Calculated properties

[HSE06 + spin-orbit coupling] Ca₂InN (Cmcm), n-type carriers: Seebeck coefficient at 300 K (doping 1e+18 per cm³) = 16 μV/K, Seebeck coefficient at 300 K (doping 1e+19 per cm³) = 16 μV/K, Seebeck coefficient at 300 K (doping 1e+20 per cm³) = 16 μV/K